Task: estimate the DFT-r2SCAN result for tetragonal Ba6MgNi2W3O18 [I4/mmm].
Answer: overpotential of oxygen evolution 0.54 V, free energy of the step from OH to O 1.77 eV, free energy of adsorbed OH 0.63 eV and distance from 1.6 eV of the free energy of the step from OH to O 0.17 eV